First-principles data

With r2SCAN meta-GGA, we obtain for Th₂FeB₁₀ (Pbam) a density of states at the Fermi level with spin-orbit coupling of 0.22 per eV per atom.
Calculations on Bi₂CdNpO₈ (Cmmm) with r2SCAN meta-GGA yield a density of states at the Fermi level with spin-orbit coupling of 0.12 per eV per atom.
With r2SCAN+rVV10, we obtain for Y8BTe4S3 (R-3m) a density of states at the Fermi level with spin-orbit coupling of 0.29 per eV per atom.
With r2SCAN+rVV10, we obtain for CsNaReS₄ (P2₁/m) a density of states at the Fermi level with spin-orbit coupling of 0.43 per eV per atom.
Calculations on Ta2Pt3Zn (P4/mmm) with r2SCAN meta-GGA yield a density of states at the Fermi level with spin-orbit coupling of 0.42 per eV per atom and a cohesive energy per atom with spin-orbit coupling (SOC) of 6.00 eV per atom.
With r2SCAN meta-GGA, we obtain for ThRhAl (P-62m) a density of states at the Fermi level with spin-orbit coupling of 0.54 per eV per atom.
With r2SCAN meta-GGA, we obtain for TaRu₂Pt (P4/mmm) a density of states at the Fermi level with spin-orbit coupling of 0.71 per eV per atom and a cohesive energy per atom with spin-orbit coupling (SOC) of 6.72 eV per atom.
With r2SCAN meta-GGA, we obtain for Ba₂Au₆InGa (C2/m) a density of states at the Fermi level with spin-orbit coupling of 0.34 per eV per atom.
Calculations on Hf₄Ru₇Si₆ (Im-3m) with r2SCAN meta-GGA yield a density of states at the Fermi level with spin-orbit coupling of 0.37 per eV per atom and a cohesive energy per atom with spin-orbit coupling (SOC) of 6.39 eV per atom.
Calculations on YOsPO (P4/nmm) with r2SCAN meta-GGA yield a density of states at the Fermi level with spin-orbit coupling of 0.20 per eV per atom and a cohesive energy per atom with spin-orbit coupling (SOC) of 6.57 eV per atom.
Calculations on Y₃IrPtIn₃ (P-6) with r2SCAN meta-GGA yield a density of states at the Fermi level with spin-orbit coupling of 0.53 per eV per atom.
Calculations on Y₂Ir₂Zn (Immm) with r2SCAN meta-GGA yield a density of states at the Fermi level with spin-orbit coupling of 0.47 per eV per atom and a cohesive energy per atom with spin-orbit coupling (SOC) of 5.31 eV per atom.
With r2SCAN+rVV10, we obtain for AgMgTe₂ (Amm2) a density of states at the Fermi level with spin-orbit coupling of 0.35 per eV per atom.
With r2SCAN meta-GGA, we obtain for Ca₃RhSn₃ (C2/m) a density of states at the Fermi level with spin-orbit coupling of 0.45 per eV per atom.
Calculations on Zr3TiSn (P21/c) with r2SCAN meta-GGA yield a density of states at the Fermi level with spin-orbit coupling of 0.83 per eV per atom.
Calculations on K₄ThPa₃O₁₂ (Im-3m) with r2SCAN meta-GGA yield a density of states at the Fermi level with spin-orbit coupling of 0.20 per eV per atom.